Calculated properties

| compound | symmetry | system | method | result |
|---|---|---|---|---|
| CClN | I4mm, no. 107 | - | DFT-LDA | lowest Γ-point phonon frequency excluding acoustic modes (imaginary reported as negative) 141.3 cm-1 |
| RhV | P2/m, no. 10 | +2% biaxial strain in the (001) plane, other dimensions held | DFT (PBEsol) | lowest Γ-point phonon frequency excluding acoustic modes (imaginary reported as negative) 111.7 cm-1 |
| B19 RhMo | - | +1.5% shear strain between [100] and [001] | hybrid DFT (HSE06) | lowest Γ-point phonon frequency excluding acoustic modes (imaginary reported as negative) 125.2 cm-1 |
| Hf2CrZn | P4/mmm | - | MACE-MPA-0 (machine-learned potential) | lowest Γ-point phonon frequency excluding acoustic modes (imaginary reported as negative) 68.98 cm-1 |
| NiAs-type NbS | - | - | HISS | lowest Γ-point phonon frequency excluding acoustic modes (imaginary reported as negative) 160.5 cm-1 |
| GaSbAs2 | R-3m, no. 166 | on the lattice of GaAlAs2 | DFT (PBEsol) | lowest Γ-point phonon frequency excluding acoustic modes (imaginary reported as negative) 136.9 cm-1; ρ_ph(300 K) in the ab plane 5.570 μΩ cm; phonon-induced electrical resistivity in the c direction at 300 K 5.067 μΩ cm; electron-phonon coupling strength λ 0.380; electron mean free path at 300 K 16.57 nm |
| Cd2Ir3Zr2 | R-3m, no. 166 | - | DFT (r2SCAN) | lowest Γ-point phonon frequency excluding acoustic modes (imaginary reported as negative) 71.40 cm-1 |
| Al4N3P | Cm | +1.5% shear strain between [010] and [100] | hybrid DFT (HSE06) | lowest Γ-point phonon frequency excluding acoustic modes (imaginary reported as negative) 156.0 cm-1 |
| Bi4Ga4CdSe | R3m, no. 160 | - | DFT (PBEsol) | lowest Γ-point phonon frequency excluding acoustic modes (imaginary reported as negative) 21.22 cm-1 |
| C4H3Cl2NS | P21/c | at 3 GPa | rVV10 | lowest Γ-point phonon frequency excluding acoustic modes (imaginary reported as negative) 26.70 cm-1 |
| Bi2O2S | P-3m1, no. 164 | +2% biaxial strain in the (0001) plane, other dimensions held | hybrid DFT (HSE06) | lowest Γ-point phonon frequency excluding acoustic modes (imaginary reported as negative) 34.02 cm-1 |
| CaSbS2Br | C2/m, no. 12 | - | PET-MAD-S 1.6+D3(BJ) (machine-learned potential) | lowest Γ-point phonon frequency excluding acoustic modes (imaginary reported as negative) 26.46 cm-1; directionally averaged lattice thermal conductivity κ_L at 300 K 1.345 W m-1 K-1; orientation-averaged phonon thermal conductivity at 300 K for isotopically pure material 1.350 W m-1 K-1 |
| PtCs2Cl2Br2 | Pmm2, no. 25 | -2% biaxial strain in the (001) plane | DFT (PBEsol) | lowest Γ-point phonon frequency excluding acoustic modes (imaginary reported as negative) 50.70 cm-1; average electronic part of the relative permittivity 2.930; orientationally averaged refractive index in the long-wavelength limit 1.712 |
| ZnAg2SiS4 | Pc, no. 7 | -1% uniaxial strain along [001] | hybrid DFT (HSE06) | lowest Γ-point phonon frequency excluding acoustic modes (imaginary reported as negative) 37.52 cm-1 |
| BaSO4 | I41/amd, no. 141 | - | DFT (r2SCAN) | lowest Γ-point phonon frequency excluding acoustic modes (imaginary reported as negative) 71.37 cm-1 |
| chalcopyrite CdGeAs2 | - | -3% uniaxial strain along [110] | DFT (PBEsol) | lowest Γ-point phonon frequency excluding acoustic modes (imaginary reported as negative) 40.03 cm-1 |